Simulation summary

compound & symmetry & system & theory & remark & result \\
\hline
CsPuSnSe$_{3}$ & P2$_{1}$/m, monoclinic & - & r2SCAN+rVV10 shifted to the HSE06 gap & - & refractive index (589 nm, 3° from c) 2.45; refractive index at 589 nm nearly normal to the bc plane 2.63; index of refraction for b-polarized light (589 nm) 3.17 \\
Ba$_{2}$YbBiO$_{6}$ & R-3, rhombohedral & neutral H interstitial defect, 30-atom cell & r²SCAN & doubtful & average DOS within approximately ±0.4 eV of the Fermi level 1.302 states/eV per atom \\
Ti2Rh3Zn2 & C2/m & - & r²SCAN & - & shortest Ti–Rh bond length 2.53 Å; distance between nearest zinc atoms 2.54 Å; shortest Rh–Zn bond length 2.60 Å \\
CuFeP2O7 & P1 & - & r2SCAN+U & - & computed smallest direct band-gap energy E$_{g}$,dir 0.14 eV \\